Simulation summary

With r2SCAN+rVV10, we obtain for trigonal K3NaP2O6F2 (P-3m1, no. 164) a static relative permittivity of 6. With r2SCAN+U fit to orders, Monte Carlo, we obtain for orthorhombic FeV2SbO8 (Cmmm, no. 65) (transition: Néel) a Néel point from a spin-model fit to magnetic orders of 140 K.